## TiMnO4 (space group Cmmm, no. 65)
r2SCAN meta-GGA results
magnetic moment: 0.00 μB/formula unit

## Y2Hf2O7 (space group Cmmm)
HSE06 hybrid DFT results
magnetic moment: 0.00 μB per formula unit

## Ir7Nb5 (space group Pmm2, no. 25)
r2SCAN meta-GGA results
magnetic moment per formula unit: 0.00 μB

## cubic Heusler Mn3Ge (space group Fm-3m, no. 225)
revTPSS results
remark: doubtful; another spin order may be lower
magnetic moment per formula unit: 1.00 μB

## Bi6Cs2O3S6Cl2 (space group C2/m, no. 12)
r2SCAN meta-GGA results
total magnetic moment: 0.00 μB/formula unit

## Sc4BSe3 (space group Cmmm)
r²SCAN+rVV10 results
total spin moment per formula unit: 0.00 μB

## MoKRb2F6 (space group Fm-3m, no. 225)
r²SCAN+U results
remark: the magnetic order is undecided
M_tot: 3.0 μB per formula unit

## Al5Ag4Cu4Ni2 (space group I4/mmm, no. 139)
r2SCAN meta-GGA results
magnetic moment: 0.00 μB/formula unit

## Mn3Li3SiAs2 (space group P-62m, no. 189)
r2SCAN meta-GGA results
net magnetic moment: 0.00 μB/formula unit

## V2WHfO8 (space group P2, no. 3)
r2SCAN meta-GGA results
remark: another spin order may be lower
magnetic moment: 4.00 μB/formula unit

## ErTi2Ga4 (space group I4/mmm)
r2SCAN meta-GGA results
remark: other calculations of this phase find no net moment
net magnetic moment: 2.94 μB per formula unit

## RbCrSi3O8 (space group P-1)
r2SCAN meta-GGA results
remark: another spin order may be lower
total spin moment: 3.00 μB/formula unit

## RuTiAs (space group Ima2, no. 46)
r2SCAN meta-GGA results
remark: the magnetic order is undecided
net magnetic moment: 0.31 μB per formula unit

## NbSnGaO6 (space group P-421m, no. 113)
HSE06 hybrid DFT results
magnetic moment: 0.00 μB per formula unit

## Be2BO3Br (space group C2, no. 5)
r²SCAN+rVV10 results
net moment: 0.00 μB/formula unit

## zircon-type VDyO4
HSE03 results
remark: other calculations of this phase find no net moment
magnetic moment: 5.00 μB/formula unit

## Ba5Sb4Te3 (space group C2/m, no. 12)
r²SCAN+rVV10 results
magnetic moment: 0.00 μB/formula unit

## W2InN5 (space group Pnnm, no. 58)
r2SCAN meta-GGA results
magnetic moment: 0.00 μB/formula unit

## Sn5Ba9Br16 (space group P3m1, no. 156)
r2SCAN meta-GGA results
total magnetic moment: 0.00 μB/formula unit

## kesterite-type ZnCu2GeS4
r²SCAN+rVV10 results
magnetic moment: 0.00 μB per formula unit

## ScNiO3 (space group Pnma)
r2SCAN meta-GGA results
remark: another spin order may be lower
net moment: 1.0 μB/formula unit

## Re2TaTi (space group Fm-3m, no. 225)
r2SCAN meta-GGA results
total magnetic moment: 0.00 μB/formula unit

## Ti3Co2Cu2Sb4 (space group R-3m)
r2SCAN meta-GGA results
total spin moment: 0.00 μB/formula unit

## TiVP2O8 (space group R3, no. 146)
r²SCAN+U results
remark: the magnetic order is undecided
magnetic moment per formula unit: 1.00 μB

## AlSrGeH (space group P3m1, no. 156)
r2SCAN meta-GGA results
total magnetic moment per formula unit: 0.00 μB

## Pt2Co3Nb3 (space group Pmm2, no. 25)
DFT-LDA results
remark: another spin order may be lower
net moment: 2.58 μB/formula unit

## TlCdTi3B4 (space group R3m, no. 160)
r2SCAN meta-GGA results
total magnetic moment: 0.00 μB per formula unit

## MgHf2 (space group P-3m1)
r2SCAN meta-GGA results
net magnetisation per formula unit: 0.00 μB

## AlHf3B8 (space group P6/mmm, no. 191)
DFT-LDA results
magnetic moment: 0.00 μB/formula unit

## CsRbKP (space group P-3m1)
r2SCAN meta-GGA results
total spin moment: 0.00 μB/formula unit

## Sn2HfO6 (space group Pmn21, no. 31)
r²SCAN+rVV10 results
net magnetic moment: 0.00 μB per formula unit

## Sc3Rb3Te2Se4 (space group P-3m1, no. 164)
r²SCAN+rVV10 results
net magnetic moment: 0.00 μB/formula unit